Rb₃Mo₂N₅ (No. 167); HSE06; unit cell volume (hexagonal axes, Z = 18): 3928 Å³
GeSb2Te4 (R3m); LDA; unit-cell volume (hexagonal axes): 626.2 Å³; number of atoms in the cell: 21; volume per atom: 29.82 Å³